Calculated properties

With GFN1-xTB (tight binding), we obtain for cooperite (platinum(II) sulfide) (remark: doubtful: it relaxed to a cell whose proportions differ from the given one's by over 8%) a cell volume of 74.49 Å³ and a number of formula units Z of 2.
With r2SCAN, we obtain for tetragonal Hf1 N5 Nb1 Ti3 in I4mm, tetragonal a cell volume V (20 atoms) of 205.3 Å³ and a volume per atom of 10.26 Å³.